formula; space group; functional; remark; result
Nb₁₂SnSb₃; #47; DFT-r2SCAN; -; unit cell volume (16 atoms) 295.5 Å³
La8CoIrPt2; P2/m; DFT-r2SCAN; -; "unit cell volume 390.0 Å³; number of formula units Z 1"
KOCN; #38; DFT-r2SCAN; -; "unit cell volume (Z = 2) 156.0 Å³; volume per atom 19.50 Å³"
Ta₃NbPt₄; #42; PET-OMAD-S (machine-learned potential); -; "unit cell volume 509.4 Å³; number of formula units Z 4; volume per atom 15.92 Å³"
La4Ga3; R-3; DFT-HSE06; -; "unit cell volume (hexagonal axes) 1189 Å³; number of atoms in the cell 42"
TiSe₂; #194; r2SCAN+rVV10; -; "unit cell volume (Z = 2) 133.8 Å³; volume per atom 22.31 Å³"
KVO3; Pbcm; BLYP; -; "unit cell volume 351.2 Å³; number of formula units Z 4"
Ti₂AgAl₃; #166; EAM (force field); doubtful: it relaxed to a cell whose proportions differ from the given one's by over 8%; unit cell volume (hexagonal axes, 18 atoms) 316.6 Å³
Ho₂V₃Au; #194; DFT-PBE; -; "unit cell volume 226.2 Å³; number of atoms in the cell 12; volume per atom 18.85 Å³"
ErAgPb; #189; DFT-PBEsol; -; "unit cell volume (9 atoms) 217.1 Å³; volume per atom 24.13 Å³"
Ca₁₂SnSi₃O₄; #229; MACE-MPA-0 (machine-learned potential); -; "unit cell volume 882.2 Å³; number of formula units Z 2"
CrB₃; #166; TM; -; "unit cell volume (hexagonal axes) 187.0 Å³; number of formula units Z 6"